Computed values

[r2SCAN] Ba2VN3 in Cmce, no. 64: unit-cell volume (48 atoms) = 885.6 Å³, volume per atom = 18.45 Å³
[r2SCAN] In2Al3N2As3 in R3m, no. 160: volume of the unit cell (hexagonal axes, Z = 3) = 586.2 Å³, volume per atom = 19.54 Å³
[PBEsol] NaAgZnCdIn2S6 in Pm, no. 6: unit cell volume (Z = 1) = 287.4 Å³, volume per atom = 23.95 Å³
[r2SCAN] ZnMnN2 in P1: cell volume V = 178.9 Å³, number of atoms in the cell = 16
[vdW-DF2] LaNi12B6 in Cmc21: unit cell volume (76 atoms) = 848.2 Å³
[r2SCAN] La4CdPb in P-6m2, no. 187: cell volume V = 199.0 Å³, number of atoms in the cell = 6
[r2SCAN+rVV10] α-tetrathiafulvalene (C6H4S4) in P2_1/c, no. 14: volume of the unit cell (Z = 2) = 377.4 Å³
[r2SCAN] Y5MgAu6 in Immm, no. 71: cell volume = 535.7 Å³, number of atoms in the cell = 24, volume per atom = 22.32 Å³